Simulation summary

r2SCAN gives ilmenite CdSnO3 a volume of the conventional unit cell (hexagonal axes) of 390.1 Å³ and a number of atoms in the cell of 30.

r2SCAN gives rhombohedral indium bismuth selenide (InBiSe2) (R-3m) a volume of the conventional unit cell (hexagonal axes, 12 atoms) of 344.4 Å³ and a volume per atom of 28.70 Å³.

GFN1-xTB (tight binding) predicts that monoclinic cobalt platinum nickel silicide (Co2PtNiSi4) (Pm) (remark: doubtful: it relaxed to a cell whose proportions differ from the given one's by over 8%) has a volume of the conventional unit cell of 107.6 Å³, a number of atoms in the cell of 8 and a volume per atom of 13.45 Å³.

r2SCAN gives orthorhombic Cu2GeS3 (Cmc2_1) a volume of the conventional unit cell of 439.0 Å³ and a number of formula units Z of 4.

r2SCAN+rVV10 gives orthorhombic NaIO3 (Pnma) a volume of the conventional unit cell (Z = 4) of 286.0 Å³ and a volume per atom of 14.30 Å³.

r2SCAN predicts that hexagonal hafnium tin boride (Hf2SnB3) (P-6m2) has a volume of the conventional unit cell of 157.7 Å³, a number of formula units Z of 2 and a volume per atom of 13.14 Å³.

PBE gives monoclinic vanadium cobalt nickel silicide (VCo2NiSi2) (P2_1/m) a volume of the conventional unit cell (Z = 2) of 139.3 Å³.

r2SCAN+rVV10 gives orthorhombic copper tin phosphide (CuSnP) (Pnma) a volume of the conventional unit cell (Z = 4) of 235.6 Å³.

PBEsol gives rhombohedral intermetallic Sr2LaRh (R3m) a volume of the conventional unit cell (hexagonal axes, 12 atoms) of 457.5 Å³.

HSE06 predicts that CsCuSe (Cmcm) has a volume of the conventional unit cell of 453.7 Å³ and a number of atoms in the cell of 12.

PBE gives monoclinic scandium gallium aluminum oxide (ScGaAl2O6) (Cm) a volume of the conventional unit cell (Z = 2) of 220.0 Å³.

r2SCAN predicts that tetragonal lithium titanium silicide (LiTi2Si2) (P4/mbm) has a volume of the conventional unit cell of 149.7 Å³ and a number of atoms in the cell of 10.

SevenNet-0 (machine-learned potential) predicts that Mg2ZnCu3 (R-3m) has a volume of the conventional unit cell (hexagonal axes) of 266.0 Å³ and a number of formula units Z of 3.

PBEsol predicts that cubic RbGeBr3 has a volume of the conventional unit cell of 161.7 Å³ and a number of formula units Z of 1.

HSE06+D3 gives C4H8O2N4 (P-1) a volume of the conventional unit cell (18 atoms) of 151.2 Å³.

PET-OMat-S (machine-learned potential) gives trigonal BaSi2 a volume of the conventional unit cell (3 atoms) of 77.21 Å³.